Computed values

Calculations on BaZn<sub>3</sub>GeN<sub>4</sub> in Cm, monoclinic with DFT (r2SCAN) yield a total magnetic moment per formula unit of 0.00 μB.

With hybrid DFT (HSE06), we obtain for K<sub>2</sub>Ba<sub>7</sub>(O<sub>2</sub>)<sub>8</sub> in P-1, triclinic a net magnetic moment per f.u. of 0.00 Bohr magnetons.

Calculations on Ca4AlTaO8 in P21/c with DFT (r2SCAN) yield a total magnetic moment of 0.00 μB/formula unit.

With DFT (r2SCAN), we obtain for Zr<sub>5</sub>Si<sub>3</sub> in I4/mcm, tetragonal a magnetic moment per formula unit of 0.00 μB.